Formula; Symmetry; Theory; θD from elastic constants [K]
Ni2CuAl; P4/mmm, No. 123; DFT (r2SCAN); 503.9